First-principles data

With r2SCAN shifted to the HSE06 gap with spin–orbit coupling, we obtain for trigonal KLi$_{2}$AcBi$_{2}$ [No. 164] a computed onset above band gap of 0.50 eV, an onset of direct absorption at 10 per μm of 1.26 eV, a direct absorption at 589 nm of 32 per μm and an efficiency of an ideal solar cell 0.5 μm thick by direct absorption of 10.7 %.
With r2SCAN shifted to the HSE06 gap, we obtain for Na6PbO5 [I4mm] a computed onset above band gap of 0.51 eV, an onset of direct absorption at 10 per μm of 3.49 eV, a direct absorption at 589 nm of 0.00 per μm and an efficiency of an ideal solar cell 0.5 μm thick by direct absorption of 2.7 %.
With r2SCAN shifted to the HSE06 gap, we obtain for tetragonal EuBi$_{2}$O$_{4}$Br [No. 123] a computed onset above band gap of 0.97 eV, an onset of direct absorption at 10 per μm of 3.43 eV, a direct absorption at 589 nm of 0.00 per μm and an efficiency of an ideal solar cell 0.5 μm thick by direct absorption of 6.6 %.
With r2SCAN shifted to the HSE06 gap, we obtain for monoclinic MgCdS$_{2}$ [No. 12] a computed onset above band gap of 1.26 eV, an onset of direct absorption at 10 per μm of 4.17 eV, a direct absorption at 589 nm of 0.00 per μm and an efficiency of an ideal solar cell 0.5 μm thick by direct absorption of 5.4 %.
With r2SCAN shifted to the HSE06 gap, we obtain for orthorhombic LiInZrS$_{4}$ [No. 74] a computed onset above band gap of 0.15 eV, an onset of direct absorption at 10 per μm of 2.57 eV, a direct absorption at 589 nm of 0.00 per μm and an efficiency of an ideal solar cell 0.5 μm thick by direct absorption of 17.0 %.
With r2SCAN shifted to the HSE06 gap, we obtain for monoclinic AgPdO$_{2}$ [No. 12] a computed onset above band gap of 0.75 eV, an onset of direct absorption at 10 per μm of 2.44 eV, a direct absorption at 589 nm of 0.79 per μm and an efficiency of an ideal solar cell 0.5 μm thick by direct absorption of 12.1 %.
With r2SCAN shifted to the HSE06 gap, we obtain for Sr3CaU2N6 [C2/m] a computed onset above band gap of 0.10 eV, an onset of direct absorption at 10 per μm of 3.80 eV, a direct absorption at 589 nm of 1.2 per μm and an efficiency of an ideal solar cell 0.5 μm thick by direct absorption of 20.3 %.
With r2SCAN+rVV10 shifted to the HSE06 gap, we obtain for rhombohedral Ba$_{2}$PAt [No. 166] a computed onset above band gap of 0.02 eV, an onset of direct absorption at 10 per μm of 2.59 eV, a direct absorption at 589 nm of 3.9 per μm and an efficiency of an ideal solar cell 0.5 μm thick by direct absorption of 22.7 %.
With r2SCAN shifted to the HSE06 gap, we obtain for rhombohedral CaRh$_{2}$TeO$_{6}$ [No. 146] a computed onset above band gap of 0.55 eV, an onset of direct absorption at 10 per μm of 2.68 eV, a direct absorption at 589 nm of 0.00 per μm and an efficiency of an ideal solar cell 0.5 μm thick by direct absorption of 9.2 %.
With r2SCAN+rVV10 shifted to the HSE06 gap, we obtain for monoclinic Rb$_{2}$Pa$_{2}$NpSe$_{6}$ [No. 12] a computed onset above band gap of 0.05 eV, an onset of direct absorption at 10 per μm of 0.64 eV, a direct absorption at 589 nm of 9.8 per μm and an efficiency of an ideal solar cell 0.5 μm thick by direct absorption of 6.2 %.
Calculations on rhombohedral Ag$_{8}$SeF$_{6}$ [No. 148] with r2SCAN shifted to the HSE06 gap yield a computed onset above band gap of 0.19 eV, an onset of direct absorption at 10 per μm of 2.51 eV, a direct absorption at 589 nm of 8.2 per μm and an efficiency of an ideal solar cell 0.5 μm thick by direct absorption of 23.4 %.
Calculations on monoclinic Cu$_{2}$MgSiSe$_{3}$S [No. 8] with r2SCAN shifted to the HSE06 gap yield a computed onset above band gap of 0.08 eV, an onset of direct absorption at 10 per μm of 3.18 eV, a direct absorption at 589 nm of 0.00 per μm and an efficiency of an ideal solar cell 0.5 μm thick by direct absorption of 15.4 %.
With r2SCAN+rVV10 shifted to the HSE06 gap, we obtain for orthorhombic RbLiUTe$_{3}$ [No. 63] a computed onset above band gap of 0.21 eV, an onset of direct absorption at 10 per μm of 2.12 eV, a direct absorption at 589 nm of 7.3 per μm and an efficiency of an ideal solar cell 0.5 μm thick by direct absorption of 20.0 %.
Calculations on monoclinic Na$_{3}$MnTi$_{2}$Te$_{6}$ [No. 12] with r2SCAN+rVV10 shifted to the HSE06 gap yield a computed onset above band gap of 0.09 eV, an onset of direct absorption at 10 per μm of 1.03 eV, a direct absorption at 589 nm of 20 per μm and an efficiency of an ideal solar cell 0.5 μm thick by direct absorption of 18.3 %.
With r2SCAN shifted to the HSE06 gap, we obtain for orthorhombic ReP$_{4}$ [No. 61] a computed onset above band gap of 0.35 eV, an onset of direct absorption at 10 per μm of 2.16 eV, a direct absorption at 589 nm of 7.3 per μm and an efficiency of an ideal solar cell 0.5 μm thick by direct absorption of 23.5 %.
With r2SCAN shifted to the HSE06 gap, we obtain for PuTh3Ca4N8 [R-3m] a computed onset above band gap of 0.04 eV, an onset of direct absorption at 10 per μm of 2.58 eV, a direct absorption at 589 nm of 8.7 per μm and an efficiency of an ideal solar cell 0.5 μm thick by direct absorption of 27.0 %.
Calculations on monoclinic Ba$_{2}$PmPaAs$_{4}$ [No. 10] with r2SCAN+rVV10 shifted to the HSE06 gap (remark: 4f levels left out) yield a computed onset above band gap of 0.25 eV, an onset of direct absorption at 10 per μm of 1.24 eV, a direct absorption at 589 nm of 36 per μm and an efficiency of an ideal solar cell 0.5 μm thick by direct absorption of 8.4 %.
With r2SCAN+rVV10 shifted to the HSE06 gap, we obtain for tetragonal RbTmTe$_{4}$ [No. 125] (remark: 4f levels left out) a computed onset above band gap of 1.27 eV, an onset of direct absorption at 10 per μm of 1.95 eV, a direct absorption at 589 nm of 14 per μm and an efficiency of an ideal solar cell 0.5 μm thick by direct absorption of 5.1 %.
With r2SCAN shifted to the HSE06 gap, we obtain for DyCu2InO4 [P-3m1] (remark: 4f levels left out) a computed onset above band gap of 1.18 eV, an onset of direct absorption at 10 per μm of 4.65 eV, a direct absorption at 589 nm of 0.00 per μm and an efficiency of an ideal solar cell 0.5 μm thick by direct absorption of 3.3 %.
With r2SCAN shifted to the HSE06 gap, we obtain for monoclinic Sr$_{2}$FeN$_{2}$ [No. 12] a computed onset above band gap of 0.26 eV, an onset of direct absorption at 10 per μm of 2.32 eV, a direct absorption at 589 nm of 5.4 per μm and an efficiency of an ideal solar cell 0.5 μm thick by direct absorption of 23.1 %.
With r2SCAN shifted to the HSE06 gap, we obtain for tetragonal KCd$_{2}$GaO$_{4}$ [No. 121] a computed onset above band gap of 0.06 eV, an onset of direct absorption at 10 per μm of 3.51 eV, a direct absorption at 589 nm of 0.00 per μm and an efficiency of an ideal solar cell 0.5 μm thick by direct absorption of 12.7 %.
With r2SCAN+rVV10 shifted to the HSE06 gap, we obtain for tetragonal RbBaUS$_{4}$ [No. 107] a computed onset above band gap of 0.29 eV, an onset of direct absorption at 10 per μm of 2.85 eV, a direct absorption at 589 nm of 0.00 per μm and an efficiency of an ideal solar cell 0.5 μm thick by direct absorption of 12.1 %.
Calculations on orthorhombic Tl$_{2}$PbPuF$_{8}$ [No. 47] with r2SCAN shifted to the HSE06 gap yield a computed onset above band gap of 0.12 eV, an onset of direct absorption at 10 per μm of 5.33 eV, a direct absorption at 589 nm of 0.00 per μm and an efficiency of an ideal solar cell 0.5 μm thick by direct absorption of 4.8 %.
With r2SCAN shifted to the HSE06 gap, we obtain for orthorhombic Bi$_{3}$BS$_{6}$ [No. 36] a computed onset above band gap of 0.35 eV, an onset of direct absorption at 10 per μm of 2.40 eV, a direct absorption at 589 nm of 0.017 per μm and an efficiency of an ideal solar cell 0.5 μm thick by direct absorption of 13.9 %.